Computed values

r²SCAN+D4 predicts that Lu2SbS3Br3 [P21/m] has a volume of the unit cell (18 atoms) of 517.9 Å³.
PBEsol predicts that La2PtGa [Amm2] has a unit cell volume of 202.7 Å³, a number of atoms in the cell of 8 and a volume per atom of 25.34 Å³.
PET-MAD-S 1.6 (machine-learned potential) gives B7P2As3Sb2 [R3m, No. 160] a unit cell volume (hexagonal axes, 42 atoms) of 601.2 Å³.
r2SCAN gives Al5N2PAs2 [R3m, No. 160] a volume of the conventional unit cell (hexagonal axes) of 508.9 Å³ and a number of atoms in the cell of 30.
rVV10 gives InSe [F-43m] a cell volume of 286.9 Å³ and a number of formula units Z of 4.
r2SCAN predicts that Tl2Ba2Bi2Mg11F34 [P-1, No. 2] has a conventional cell volume (51 atoms) of 673.2 Å³.
r²SCAN+D4 gives Bi2AsSe2 [C2/m, No. 12] a unit cell volume of 560.0 Å³ and a number of atoms in the cell of 20.
HSE06 gives Ba3Y [Pmm2, No. 25] a cell volume V of 214.0 Å³ and a number of atoms in the cell of 4.
r2SCAN predicts that Y2Si2Sb [R-3m, No. 166] has a cell volume V (hexagonal axes, 15 atoms) of 347.2 Å³ and a volume per atom of 23.15 Å³.
PW91 predicts that Fe7W [Im-3m, No. 229] has a unit cell volume (16 atoms) of 191.1 Å³ and a volume per atom of 11.95 Å³.
PBE predicts that NaLaO2 [R-3m] has a cell volume (hexagonal axes) of 198.4 Å³ and a number of atoms in the cell of 12.
PET-OMAD-S (machine-learned potential) gives rock-salt zirconium mononitride [Fm-3m, No. 225] a volume of the unit cell of 94.23 Å³ and a number of formula units Z of 4.
r²SCAN+D3(BJ) gives Ga5Al3TeSe7 [P3m1, No. 156] a unit-cell volume (16 atoms) of 405.5 Å³.
PBEsol gives Ga5P2As2Sb [Cm, No. 8] a cell volume V of 453.0 Å³ and a number of formula units Z of 2.
r2SCAN predicts that MgIn2Se2Te2 [C2] has a cell volume V (14 atoms) of 456.0 Å³.
SevenNet-l3i5 (machine-learned potential) gives Ba2ScO3F [P4/nmm, No. 129] a unit-cell volume of 243.8 Å³ and a number of atoms in the cell of 14.
PBEsol predicts that Ti3Ru2Os [P-3m1] has a unit cell volume of 85.12 Å³ and a number of atoms in the cell of 6.
PBE predicts that CoCuIn [P3m1, No. 156] has a volume of the unit cell of 86.78 Å³ and a number of formula units Z of 2.
SevenNet-l3i5 (machine-learned potential) predicts that Y6LuGaO [F-43m, No. 216] has a volume of the conventional unit cell (Z = 4) of 915.2 Å³.
r2SCAN predicts that CaTi2N3 [Immm] has a unit-cell volume (12 atoms) of 129.7 Å³ and a volume per atom of 10.81 Å³.
WC gives iridium [I4/mmm, No. 139] a cell volume V of 29.25 Å³, a number of atoms in the cell of 2 and a volume per atom of 14.63 Å³.
r2SCAN gives KSiB3 [R-3m, No. 166] a volume of the unit cell (hexagonal axes, 30 atoms) of 387.0 Å³.
WC gives SrMoS3 [Pm-3m, No. 221] a unit cell volume (Z = 1) of 104.8 Å³.
PBEsol predicts that Ru4GaGe3 [R3, No. 146] has a unit cell volume (hexagonal axes, Z = 3) of 335.8 Å³.
optB88-vdW gives La2Pt3Ag3 [Amm2, No. 38] a volume of the conventional unit cell of 341.8 Å³ and a number of atoms in the cell of 16.
r2SCAN gives Ba2ZrPdO6 [Fm-3m, No. 225] a volume of the conventional unit cell of 550.3 Å³, a number of atoms in the cell of 40 and a volume per atom of 13.76 Å³.
r²SCANh predicts that MgBe2H6 [F222] has a volume of the unit cell (Z = 4) of 431.6 Å³.
HSEsol predicts that cubic germanium monotelluride has a volume of the unit cell of 204.8 Å³, a number of atoms in the cell of 8 and a volume per atom of 25.60 Å³.
PBEsol predicts that copper indium sulfide [R3m, No. 160] has a unit cell volume (hexagonal axes) of 230.9 Å³, a number of formula units Z of 3 and a volume per atom of 19.24 Å³.
MACE-MPA-0 (machine-learned potential) predicts that GdAgOS [P4/nmm] has a cell volume V (8 atoms) of 140.4 Å³ and a volume per atom of 17.55 Å³.
r2SCAN gives MgRh5P [P4/mmm, No. 123] a unit cell volume (Z = 1) of 99.44 Å³.
r2SCAN gives Ca2BeN2 [I4/mmm] a unit-cell volume of 144.5 Å³ and a number of formula units Z of 2.